First-principles data

1. Ni3Si2 (Pnma), temperature: 1200: PET-MAD, by classical dynamics at 300 K linear expansion coefficient α at room temperature from uMLIP molecular dynamics 14.1 ppm/°C